With r2SCAN+rVV10, we obtain for non-crystalline 37.1HfO2-17.2La2O3-30.5SiO2-15.2Ta2O5 (mol%) (remark: a learned potential made the glass) a density of 6.675 g/cm³, a Young's modulus of 95.186 GPa, a mean coordination of the cations of 5.853, a mean bond length of 2.123 Å and a formation energy of -3.425 eV/atom.